r2SCAN+rVV10, for the best-conducting or the mean polarisation gives Ta2Te (P4/nmm) (remark: above a zero of ε1 at 0.69 eV that is too damped to count) an energy of the lowest plasmon for the best-conducting or the mean polarisation of 20.66 eV.
r2SCAN, for the best-conducting or the mean polarisation predicts that Al4Sc5 (P6_3/mcm) (remark: above a zero of ε1 at 2.28 eV that is too damped to count) has an energy of the lowest plasmon for the best-conducting or the mean polarisation of 14.25 eV.
r2SCAN, for the best-conducting or the mean polarisation gives L10 CuNi (P4/mmm) an energy of the lowest plasmon for the best-conducting or the mean polarisation of 4.84 eV.
r2SCAN, for the best-conducting or the mean polarisation predicts that GaMg5Tl2 (I4/mcm) has an energy of the lowest plasmon for the best-conducting or the mean polarisation of 11.24 eV.